Calculated properties

| Compound | Space group | Functional | Result |
|---|---|---|---|
| SrMoON2 | Pmc2_1 | r2SCAN | electric field gradient Vzz at Sr -6.38 ×10²¹ V/m²; EFG asymmetry (Sr) 0.71; Sr quadrupolar coupling constant CQ (absolute value) 47.1 MHz; highest pure quadrupole resonance frequency of strontium 7.52 MHz; electric field gradient Vzz at Mo -17.0 ×10²¹ V/m²; EFG asymmetry (Mo) 0.34 |
| Ca2LaCu2Ge2 | R-3m | r²SCAN+rVV10 | electric field gradient Vzz at Ge 0.71 ×10²¹ V/m²; EFG asymmetry (Ge) 0.00; Ge quadrupolar coupling constant CQ (absolute value) 3.37 MHz; highest pure quadrupole resonance frequency of germanium 0.562 MHz |
| LaYNpO6 | P-31c | r²SCAN+U | electric field gradient Vzz at O 2.54 ×10²¹ V/m²; EFG asymmetry (O) 0.33; O quadrupolar coupling constant CQ (absolute value) 1.57 MHz; highest pure quadrupole resonance frequency of oxygen 0.462 MHz |
| CsCrV2O7 | P2/c | r²SCAN+U | electric field gradient Vzz at Cs 7.33 ×10²¹ V/m²; EFG asymmetry (Cs) 0.20; Cs quadrupolar coupling constant CQ (absolute value) 0.608 MHz; highest pure quadrupole resonance frequency of cesium 0.130 MHz; electric field gradient Vzz at Cr -3.27 ×10²¹ V/m²; EFG asymmetry (Cr) 0.84 |
| CoNi2Pt6 | Fmmm | r2SCAN | electric field gradient Vzz at Co -8.05 ×10²¹ V/m²; Co quadrupolar coupling constant CQ (absolute value) 81.7 MHz; highest pure quadrupole resonance frequency of cobalt 17.5 MHz; electric field gradient Vzz at Ni 3.55 ×10²¹ V/m²; EFG asymmetry (Ni) 0.03 |
| Bi2InS4Cl | C2/m | r²SCAN+rVV10 | electric field gradient Vzz at Bi -19.9 ×10²¹ V/m²; EFG asymmetry (Bi) 0.88; Bi quadrupolar coupling constant CQ (absolute value) 203 MHz; highest pure quadrupole resonance frequency of bismuth 31.6 MHz; electric field gradient Vzz at In -4.86 ×10²¹ V/m²; EFG asymmetry (In) 0.71 |
| Fe2Pd5Pt | Pbam | r2SCAN | electric field gradient Vzz at Fe 0.83 ×10²¹ V/m²; EFG asymmetry (Fe) 0.20 |
| BiIn2SbO8 | Cmmm | r2SCAN | electric field gradient Vzz at Bi 34.6 ×10²¹ V/m²; EFG asymmetry (Bi) 0.78; Bi quadrupolar coupling constant CQ (absolute value) 353 MHz; highest pure quadrupole resonance frequency of bismuth 55.8 MHz; electric field gradient Vzz at In -5.66 ×10²¹ V/m²; EFG asymmetry (In) 1 |
| Pd2AgAl8 | C2/m | r2SCAN | electric field gradient Vzz at Pd -2.63 ×10²¹ V/m²; EFG asymmetry (Pd) 0.42; Pd quadrupolar coupling constant CQ (absolute value) 41.9 MHz; highest pure quadrupole resonance frequency of palladium 12.2 MHz; electric field gradient Vzz at Ag 2.95 ×10²¹ V/m²; EFG asymmetry (Ag) 0.68 |
| Ti2ZnIn | I4/mmm | r2SCAN | electric field gradient Vzz at Ti 0.69 ×10²¹ V/m²; EFG asymmetry (Ti) 0.00; Ti quadrupolar coupling constant CQ (absolute value) 4.15 MHz; highest pure quadrupole resonance frequency of titanium 0.889 MHz; electric field gradient Vzz at Zn -5.90 ×10²¹ V/m²; EFG asymmetry (Zn) 0.00 |
| ZrTiN2 | P4/mmm | r2SCAN | electric field gradient Vzz at Zr -0.59 ×10²¹ V/m²; EFG asymmetry (Zr) 0.00; Zr quadrupolar coupling constant CQ (absolute value) 2.51 MHz; highest pure quadrupole resonance frequency of zirconium 0.754 MHz; electric field gradient Vzz at Ti -0.65 ×10²¹ V/m²; EFG asymmetry (Ti) 0.00 |
| CsSbPoO6 | Imma | r2SCAN | electric field gradient Vzz at Cs 0.50 ×10²¹ V/m²; EFG asymmetry (Cs) 0.60; Cs quadrupolar coupling constant CQ (absolute value) 0.042 MHz; highest pure quadrupole resonance frequency of cesium 0.009 MHz; electric field gradient Vzz at Sb -6.35 ×10²¹ V/m²; EFG asymmetry (Sb) 0.17 |
| Na2MnGa2O6 | C2/m | r²SCAN+U | electric field gradient Vzz at Na -1.25 ×10²¹ V/m²; EFG asymmetry (Na) 0.05; Na quadrupolar coupling constant CQ (absolute value) 3.13 MHz; highest pure quadrupole resonance frequency of sodium 1.57 MHz; electric field gradient Vzz at Mn 1.33 ×10²¹ V/m²; EFG asymmetry (Mn) 0.95 |
| K2Pb2USe6 | C2/m | r²SCAN+rVV10 | electric field gradient Vzz at U 5.67 ×10²¹ V/m²; EFG asymmetry (U) 0.73 |
| Nb2Ru2Zn | Cmcm | r2SCAN | electric field gradient Vzz at Zn -1.92 ×10²¹ V/m²; EFG asymmetry (Zn) 0.53; Zn quadrupolar coupling constant CQ (absolute value) 5.67 MHz; highest pure quadrupole resonance frequency of zinc 1.62 MHz |
| SrRh2GaSn | P4/nmm | r2SCAN | electric field gradient Vzz at Sr -1.44 ×10²¹ V/m²; EFG asymmetry (Sr) 0.00; Sr quadrupolar coupling constant CQ (absolute value) 10.6 MHz; highest pure quadrupole resonance frequency of strontium 1.77 MHz; electric field gradient Vzz at Ga 4.11 ×10²¹ V/m²; EFG asymmetry (Ga) 0.00 |
| C4H2CdN2O2 | C2/c | r²SCAN+rVV10 | electric field gradient Vzz at Cd -10.3 ×10²¹ V/m²; EFG asymmetry (Cd) 0.39 |
| YPd3Ga2 | P6/mmm | r2SCAN | electric field gradient Vzz at Ga -8.18 ×10²¹ V/m²; EFG asymmetry (Ga) 0.00; Ga quadrupolar coupling constant CQ (absolute value) 33.8 MHz; highest pure quadrupole resonance frequency of gallium 16.9 MHz |
| LiAgMgCl4 | Imma | r2SCAN | electric field gradient Vzz at Mg -0.74 ×10²¹ V/m²; EFG asymmetry (Mg) 0.60; Mg quadrupolar coupling constant CQ (absolute value) 3.55 MHz; highest pure quadrupole resonance frequency of magnesium 1.00 MHz |
| Cs2MnSiSe4 | Fddd | r²SCAN+rVV10 | electric field gradient Vzz at Cs 8.24 ×10²¹ V/m²; EFG asymmetry (Cs) 0.49; Cs quadrupolar coupling constant CQ (absolute value) 0.683 MHz; highest pure quadrupole resonance frequency of cesium 0.143 MHz; electric field gradient Vzz at Mn -1.92 ×10²¹ V/m²; EFG asymmetry (Mn) 0.21 |
| C14H14Cl2N2O4Zn | C2/c | r²SCAN+rVV10 | electric field gradient Vzz at N -5.04 ×10²¹ V/m²; EFG asymmetry (N) 0.51; N quadrupolar coupling constant CQ (absolute value) 2.49 MHz; highest pure quadrupole resonance frequency of nitrogen 2.19 MHz; electric field gradient Vzz at Zn -1.92 ×10²¹ V/m²; EFG asymmetry (Zn) 0.37 |
| Ti8CoAu3 | P4/mmm | r2SCAN | electric field gradient Vzz at Co -1.28 ×10²¹ V/m²; EFG asymmetry (Co) 0.00; Co quadrupolar coupling constant CQ (absolute value) 13.0 MHz; highest pure quadrupole resonance frequency of cobalt 2.78 MHz |
| Ca2SiO4 | C2/c | r2SCAN | electric field gradient Vzz at Si -2.14 ×10²¹ V/m²; EFG asymmetry (Si) 0.90 |
| Hf2Pd9Bi | P4/mmm | r2SCAN | electric field gradient Vzz at Hf -1.33 ×10²¹ V/m²; EFG asymmetry (Hf) 0.00; Hf quadrupolar coupling constant CQ (absolute value) 108 MHz; highest pure quadrupole resonance frequency of hafnium 23.2 MHz; electric field gradient Vzz at Bi 13.7 ×10²¹ V/m²; EFG asymmetry (Bi) 0.00 |